* Y3Cu4Ge2Si2 (Immm): r²SCAN per-atom electron population of the occupied Ge(4p) states 3.4, EF-referenced center of mass of the occupied Ge 4p partial DOS -2.93 eV, per-atom electron population of the occupied Si(3p) states 3.2, EF-referenced center of mass of the occupied Si 3p partial DOS -2.94 eV
* HoAsO4 (I41/amd), oxygen vacancy: DD-RSH-CAM (remark: further charges may be stable; 4f levels left out) transition level ε(2+/0) measured from the VBM 3.76 eV, transition level ε(2+/0) measured down from the CBM 4.35 eV